First-principles data

RbTlPtF<sub>6</sub> in P312 was studied in r²SCAN, where its mean Bader charge (Rb) equals 0.94 e, its mean Bader charge (Tl) equals 0.90 e, its mean Bader charge (Pt) equals 2.02 e and its mean Bader charge (F) equals -0.64 e.
Within r²SCAN, Y<sub>2</sub>RuPdAl<sub>4</sub> in Amm2 is found to have a reflectance (450 nm) of 47 %, a reflectance (550 nm) of 52 %, a reflectance (633 nm) of 56 % and a reflectance (650 nm) of 57 %.